According to GGA-PBEsol, CaCu2Si2 [I4/mmm] has a cell volume (10 atoms) of 158.9 Å³ and a volume per atom of 15.89 Å³.
At the r²SCAN+U level, Tb2NiMnO6 [P21/c] shows a cell volume of 218.0 Å³ and a number of formula units Z of 2.